Calculated properties

Within DFT-r2SCAN, ScPdIn (P6̄2m) is found to have a σ_abs/V for a small spherical nanoparticle in water at λ = 400–700 nm of 17 μm²/μm³ and a σ_abs/V for a small spherical nanoparticle in water at λ = 700–1350 nm of 4.4 μm²/μm³.